First-principles data

Within HSE06, AcPaNi₂Si₂ (P3̄m1, No. 164) is found to have a calculated band-gap energy of 0.0 eV.
Within HSE06, CuMn₃Cr₈S₁₆ (R3m, No. 160) is found to have a calculated bandgap E_g for a single spin orientation of 2.64 eV.
CoSnF₄ (P1̄, No. 2) was studied in r2SCAN+U and HSE06, where its ε_s equals 20.
La₂YSnN (P4/mmm, No. 123) was studied in r2SCAN+rVV10, where its mean atoms-in-molecules (AIM) basin volume for La equals 23.9 Å³, its mean atoms-in-molecules (AIM) basin volume for Y equals 18.2 Å³, its mean atoms-in-molecules (AIM) basin volume for Sn equals 43.7 Å³ and its mean atoms-in-molecules (AIM) basin volume for N equals 15.1 Å³.